First-principles data

According to HSE06, Cs2NaCeF6 (space group Fm-3m, cubic) has a volume of the conventional unit cell (40 atoms) of 806.4 Å³.
According to SevenNet-l3i5+D3(BJ) (machine-learned potential), Cu2HgSnS4 (space group I-42m, tetragonal) has a unit cell volume (Z = 2) of 337.4 Å³.
According to GGA-PBEsol, HgSn2ZnSe4 (space group C2/m, monoclinic) has a unit cell volume of 372.1 Å³ and a number of formula units Z of 2.
At the GGA-PBEsol level, TaCr2C2P (space group P63/mmc) shows a cell volume (Z = 2) of 126.0 Å³ and a volume per atom of 10.50 Å³.
At the r²SCAN level, CaSn2O5 (space group Cmcm, orthorhombic) shows a volume of the conventional unit cell of 459.1 Å³ and a number of formula units Z of 4.
According to r2SCAN+rVV10, carlinite (Tl2S) has a cell volume (hexagonal axes) of 2337 Å³ and a number of formula units Z of 27.
According to r²SCAN, SrB2O3F2 (space group P2_1, monoclinic) has a volume of the unit cell (Z = 2) of 158.4 Å³.
According to GGA-PBE, YF3 (space group Pm-3m, cubic) has a unit cell volume of 83.79 Å³ and a number of atoms in the cell of 4.
According to GGA-PBE, MgCu2O4 (space group I4_1/amd, tetragonal) has a volume of the unit cell of 336.7 Å³, a number of formula units Z of 4 and a volume per atom of 12.03 Å³.
According to PET-MAD-S 1.6 (machine-learned potential), Hf2CuAg (space group Cmm2, orthorhombic) has a conventional cell volume of 144.4 Å³ and a number of atoms in the cell of 8.
According to r2SCAN+rVV10, BaAl2Si2 (space group Pnma, orthorhombic) has a cell volume V (20 atoms) of 464.6 Å³.
At the PET-OMAD-S (machine-learned potential) level, trigonal Ti2C (space group R-3m, rhombohedral) shows a volume of the conventional unit cell (hexagonal axes, Z = 3) of 116.5 Å³ and a volume per atom of 12.94 Å³.